First-principles data

r²SCAN+rVV10 gives amorphous C50Si30H14B6 at 2.181 g/cm³ (remark: a learned potential made the glass) a minimum thermal conductivity at 300 K (Cahill-Pohl model) of 1.5 W/m-K, a high-temperature amorphous limit of thermal conductivity (Cahill–Pohl) of 2.2 W/m-K, a longitudinal sound velocity v_l of 9.26 km s⁻¹ and a shear wave speed of 5.69 km s⁻¹.

r²SCAN+rVV10 gives non-crystalline La-Hf-O (cation ratio La:Hf = 53:47) (remark: a learned potential made the glass) a minimum thermal conductivity at 300 K (Cahill-Pohl model) of 0.75 W/m-K, a high-temperature amorphous limit of thermal conductivity (Cahill–Pohl) of 0.81 W/m-K, a longitudinal sound velocity v_l of 4.38 km s⁻¹ and a shear wave speed of 2.24 km s⁻¹.

r²SCAN+rVV10 gives non-crystalline Bi-doped TiO₂ (15 cation % Bi) (remark: a learned potential made the glass) a minimum thermal conductivity at 300 K (Cahill-Pohl model) of 1.1 W/m-K, a high-temperature amorphous limit of thermal conductivity (Cahill–Pohl) of 1.2 W/m-K, a longitudinal sound velocity v_l of 5.57 km s⁻¹ and a shear wave speed of 2.94 km s⁻¹.

r²SCAN+rVV10 gives non-crystalline Si₀.₅₄₄C₀.₁₁₄N₀.₃₄₂:H (21 at.% H, 2.401 g/cm3) (remark: a learned potential made the glass) a minimum thermal conductivity at 300 K (Cahill-Pohl model) of 1.4 W/m-K, a high-temperature amorphous limit of thermal conductivity (Cahill–Pohl) of 1.9 W/m-K, a longitudinal sound velocity v_l of 8.21 km s⁻¹ and a shear wave speed of 4.88 km s⁻¹.

r²SCAN+rVV10 gives non-crystalline K-doped SiO₂ (23 cation % K) (remark: a learned potential made the glass) a minimum thermal conductivity at 300 K (Cahill-Pohl model) of 0.85 W/m-K, a high-temperature amorphous limit of thermal conductivity (Cahill–Pohl) of 0.93 W/m-K, a longitudinal sound velocity v_l of 4.85 km s⁻¹ and a shear wave speed of 2.85 km s⁻¹.

r²SCAN+rVV10 gives non-crystalline Nb-Ge-O (cation ratio Nb:Ge = 73:27) (remark: a learned potential made the glass) a minimum thermal conductivity at 300 K (Cahill-Pohl model) of 0.73 W/m-K, a high-temperature amorphous limit of thermal conductivity (Cahill–Pohl) of 0.78 W/m-K, a longitudinal sound velocity v_l of 4.08 km s⁻¹ and a shear wave speed of 2.38 km s⁻¹.

r²SCAN+rVV10 gives non-crystalline Al-Hf-O (cation ratio Al:Hf = 60:40) (remark: a learned potential made the glass) a minimum thermal conductivity at 300 K (Cahill-Pohl model) of 1.1 W/m-K, a high-temperature amorphous limit of thermal conductivity (Cahill–Pohl) of 1.4 W/m-K, a longitudinal sound velocity v_l of 5.95 km s⁻¹ and a shear wave speed of 3.15 km s⁻¹.

r²SCAN+rVV10 predicts that amorphous Ge7Se93 (remark: a learned potential made the glass; its conductivities tend to be high) has a minimum thermal conductivity at 300 K (Cahill-Pohl model) of 0.23 W/m-K, a high-temperature amorphous limit of thermal conductivity (Cahill–Pohl) of 0.23 W/m-K, a longitudinal sound velocity v_l of 1.98 km s⁻¹ and a shear wave speed of 1.04 km s⁻¹.

r²SCAN+rVV10 predicts that non-crystalline Hf₃₆.₂Al₂.₇O₃₀.₆N₃₀.₆ (remark: a learned potential made the glass) has a minimum thermal conductivity at 300 K (Cahill-Pohl model) of 0.92 W/m-K, a high-temperature amorphous limit of thermal conductivity (Cahill–Pohl) of 1.0 W/m-K, a longitudinal sound velocity v_l of 4.85 km s⁻¹ and a shear wave speed of 2.55 km s⁻¹.